Mg2Ni21P6 [Fm-3m, #225] by r2SCAN meta-GGA → formation energy -0.42 eV per atom
GeGa2Te4 [R-3m, #166] by r2SCAN+rVV10 → formation energy -0.17 eV per atom
TiNiPt2AlGa [Pmm2, #25], 2 + 2 superlattice by PET-OMat-S (machine-learned potential) → formation energy -0.67 eV per atom
Ba2Au2Ge [C2/m, #12] by r2SCAN meta-GGA → formation energy -0.73 eV per atom
C36 TaZn2 [P63/mmc] by r2SCAN meta-GGA → formation energy -0.16 eV per atom
CoPd4Sn5 [P4/mmm, #123] by MS-B86bl (remark: doubtful: it includes the strain energy of another functional's geometry) → formation energy -0.28 eV per atom
Sc4Zr2Al2ON [I4/mmm, #139] by r2SCAN meta-GGA → formation energy -1.32 eV per atom
HfMoSn [I4/mmm, #139] by HSE06 hybrid DFT → formation energy -0.18 eV per atom